Calculated properties

| compound | space group | method | result |
|---|---|---|---|
| copper (Cu) | I4/mmm | SevenNet-l3i5 (machine-learned potential) | volume of the conventional unit cell (2 atoms) 23.71 Å³ |
| Ag2CdSiSe3Te | Cm | optB88-vdW | unit cell volume (16 atoms) 449.2 Å³ |
| VMoCoAgZnSi | P1 | r2SCAN | volume of the conventional unit cell 1044 Å³; number of atoms in the cell 78 |
| Li8VO6 | R-3 | LDA | unit cell volume (hexagonal axes, 45 atoms) 352.0 Å³; volume per atom 7.823 Å³ |
| YZn4Ag | F-43m | r2SCAN | conventional cell volume (24 atoms) 410.0 Å³; volume per atom 17.09 Å³ |
| MnSiO3 | R-3 | rigid-ion Morse (force field) | cell volume V (hexagonal axes) 295.4 Å³; number of atoms in the cell 30 |
| Y3InN | Pm-3m | r2SCAN | unit cell volume 111.2 Å³; number of atoms in the cell 5; volume per atom 22.25 Å³ |
| mercurous oxide (Hg2O) | C2/c | r²SCAN+rVV10 | unit cell volume (24 atoms) 500.2 Å³; volume per atom 20.84 Å³ |
| SrCa3N4H2 | P1 | r2SCAN | unit cell volume 155.2 Å³; number of formula units Z 1 |
| PdAgCuIn | P3m1 | PBEsol | unit-cell volume (Z = 1) 64.81 Å³ |
| SrCaPb2Cl8 | P2/m | r²SCAN+rVV10 | unit cell volume 366.4 Å³; number of formula units Z 1 |
| YTaGe | I4/mmm | r2SCAN | unit cell volume 253.2 Å³; number of atoms in the cell 12 |
| Mg2FeIrO6 | R3 | r²SCAN+U | volume of the conventional unit cell (hexagonal axes, Z = 3) 309.3 Å³; volume per atom 10.31 Å³ |
| La12BiCuMg5Pt5O36 | P-1 | r2SCAN | volume of the conventional unit cell (60 atoms) 763.2 Å³; volume per atom 12.72 Å³ |
| C36H30I2P2Pd | P-1 | r²SCAN+rVV10 | conventional cell volume (71 atoms) 795.9 Å³ |
| Y4ZnGa3 | Pmm2 | r2SCAN | unit-cell volume 191.1 Å³; number of atoms in the cell 8 |